With HSE06, we obtain for WPd2 in Immm (+3% biaxial strain in the (001) plane) a volume of 15.3 Å³ per atom.

With r2SCAN, we obtain for Ce2Hf5N9 in C2/m a shear modulus of 134 GPa and a Young's modulus of 329 GPa.

With PBEsol, we obtain for Ta3Ni4 in I4/mmm (uniaxially strained by -1% along [100]) a calculated band gap of 0.00 eV.

With LDA, we obtain for InAsS in P21/m (uniaxially strained by +0.8% along [100]) a lowest optical phonon at the zone centre (negative if imaginary) of 32.03 cm⁻¹.